Computed values

PmCeO2I2 [#99] by r²SCAN+rVV10 → in-plane (ab) electron effective mass 1.6 m₀